DFT-r2SCAN gives YCuGeS3 (space group No. 11) a cell volume per atom of 21 Å³ per atom.

DFT-r2SCAN gives Rb6BaI8(311) (space group No. 225) a surface energy σ of 0.2 J/m^2.